With DFT (r2SCAN), we obtain for a disordered solid solution of (Gd0.375La0.625)2CuO4 (I4/mmm) an alloy formation energy relative to the end members of 7.3 meV atom⁻¹, a symmetric Margules parameter W of 0.109 eV per shared site, a density ρ of 7.22 g/cm3 and a volume in excess of the Vegard's law prediction of 0.2 %.